{"formula": "Pb2SnNbO6", "sg": "P4/mmm", "xc": "AM05", "conventional cell volume (Z = 1) [Å³]": 139.0}
{"formula": "Sc2Ru2Ga", "sg": "P4/mbm", "xc": "r2SCAN meta-GGA", "volume of the conventional unit cell [Å³]": 172.0, "number of formula units Z": 2}